DFT (PBEsol) run on Hf2ZnIn (space group P4/mmm) finished: unit cell volume = 76.08 Å³, number of formula units Z = 1